With MACE-MPA-0 (machine-learned potential), we obtain for Cd2Zn3O5 [Cm] a unit-cell volume of 280.6 Å³ and a number of formula units Z of 2.
With MACE-MPA-0+D3(BJ) (machine-learned potential), we obtain for BaSr2O3 [Immm] a unit-cell volume (Z = 2) of 221.9 Å³ and a volume per atom of 18.49 Å³.
With MS2, we obtain for HfZr2N3 [P-6m2, hexagonal] a unit-cell volume (Z = 2) of 141.3 Å³.
With DFT-PBEsol, we obtain for CrCoGe [P63/mmc, hexagonal] a unit-cell volume of 70.90 Å³ and a number of atoms in the cell of 6.
Calculations on TiGe2O6 [C2/c] with DFT (r2SCAN) yield a unit-cell volume of 463.0 Å³ and a number of atoms in the cell of 36.
With DFT-PBEsol, we obtain for Ca2CdZn3Se6 [P3m1, trigonal] a unit-cell volume (12 atoms) of 322.4 Å³.
Calculations on MgRu [I4122, tetragonal] with DFT (r2SCAN) yield a unit-cell volume of 833.3 Å³, a number of atoms in the cell of 48 and a volume per atom of 17.36 Å³.
With DFT-PBE, we obtain for CrP (chromium monophosphide) [P63/mmc, hexagonal] a unit-cell volume of 49.12 Å³ and a number of formula units Z of 2.
Calculations on GdAu2Si2 [I4/mmm, tetragonal] with PET-OMat-S (machine-learned potential) yield a unit-cell volume (10 atoms) of 189.7 Å³.
Calculations on Ba2LuInO5 [Cm] with DFT (r2SCAN) yield a unit-cell volume (Z = 2) of 314.4 Å³ and a volume per atom of 17.47 Å³.
Calculations on K2Ce(PO4)2 [I41/amd, tetragonal] with B3LYP yield a unit-cell volume of 847.6 Å³ and a number of formula units Z of 4.
Calculations on Be3As2 [P42/nmc] with r²SCAN+rVV10 yield a unit-cell volume (Z = 8) of 589.6 Å³ and a volume per atom of 14.74 Å³.
With DFT (r2SCAN), we obtain for KBa7V4O16TeI [Cm, monoclinic] a unit-cell volume of 1256 Å³ and a number of atoms in the cell of 60.
With r²SCAN+rVV10, we obtain for MoSe [Pmm2, orthorhombic] a unit-cell volume (Z = 40) of 1573 Å³.
Calculations on V2MoCr [Cmmm, orthorhombic] with DFT-PBEsol yield a unit-cell volume of 103.8 Å³ and a number of atoms in the cell of 8.
Calculations on Mg2ZrTiO6 [P4/mmm] with rigid-ion Morse (force field) yield a unit-cell volume of 126.7 Å³ and a number of atoms in the cell of 10.